DFT results

Sc₂Au₃ [I4/mmm] was studied in DFT (r2SCAN), where its Vzz(Sc) equals 0.26 ×10²¹ V/m², its EFG asymmetry parameter η at the Sc site equals 0.00, its abs(CQ) for Sc equals 1.39 MHz and its highest-frequency Sc NQR line equals 0.297 MHz.